Simulation summary

crystal & symmetry & system & method & remark & result \\
\hline
Zr(SeO3)F2 & Pnma & window: 700 1400 & r2SCAN & - & strongest Raman line between 700 and 1400 cm⁻¹ 912 cm⁻¹; scattering efficiency of the strongest Raman line between 700 and 1400 cm⁻¹ 70.2 10⁻⁹ per cm and steradian; scattering efficiency of all the Raman lines between 700 and 1400 cm⁻¹, longitudinal ones aside 91.2 10⁻⁹ per cm and steradian; share of the strongest Raman line between 700 and 1400 cm⁻¹ in the spectrum's area 10 %; highest vibration at Γ, without the longitudinal shift 912 cm⁻¹ \\
O$_7$SSeZr & P3 & window: 700 1400 & PBEsol & - & strongest Raman line between 700 and 1400 cm⁻¹ 974 cm⁻¹; scattering efficiency of the strongest Raman line between 700 and 1400 cm⁻¹ 108.1 10⁻⁹ per cm and steradian; scattering efficiency of all the Raman lines between 700 and 1400 cm⁻¹, longitudinal ones aside 190.7 10⁻⁹ per cm and steradian; share of the strongest Raman line between 700 and 1400 cm⁻¹ in the spectrum's area 16 %; highest vibration at Γ, without the longitudinal shift 1266 cm⁻¹ \\
Li$_2$O$_4$W & P$\bar{1}$ & window: 700 1400 & PBEsol & with a line 82% as strong at 834 cm⁻¹ & strongest Raman line between 700 and 1400 cm⁻¹ 748 cm⁻¹ \\